Simulation summary

Bi2 Ca1 Ge1 O6 (R3) / QSGW / onset of strong absorption (10 per μm) 5.116 eV / reflectance at 589 nm 14.09 % / refractive index at 589 nm 2.202 / extinction coefficient at 589 nm 0.000 / refractive index at 193 nm 2.948 / extinction coefficient at 193 nm 0.886
Al2 Ba1 O6 Zr1 (R-3) / DD-r2SCANH / onset of strong absorption (10 per μm) 7.766 eV / reflectance at 589 nm 6.689 % / refractive index at 589 nm 1.698 / extinction coefficient at 589 nm 0.000 / refractive index at 193 nm 1.914 / extinction coefficient at 193 nm 0.000
I1 Ni1 O6 Rb1 (P312), at a pressure of 3 GPa / HSE06 / onset of strong absorption (10 per μm) 3.377 eV / reflectance at 589 nm 12.91 % / refractive index at 589 nm 2.121 / extinction coefficient at 589 nm 0.000 / refractive index at 193 nm 1.673 / extinction coefficient at 193 nm 1.076
Cu2Ag2TiTe4 (C2) / HSE06 / onset of strong absorption (10 per μm) 2.135 eV / reflectance at 589 nm 36.04 % / refractive index at 589 nm 3.961 / extinction coefficient at 589 nm 0.398 / refractive index at 193 nm 2.174 / extinction coefficient at 193 nm 1.858
ilmenite-type ZnGeO3, (11-20)-plane biaxial strain: -2.25%, cell clamped out of plane / HSE06 / onset of strong absorption (10 per μm) 6.066 eV / reflectance at 589 nm 9.401 % / refractive index at 589 nm 1.884 / extinction coefficient at 589 nm 0.000 / refractive index at 193 nm 2.167 / extinction coefficient at 193 nm 0.199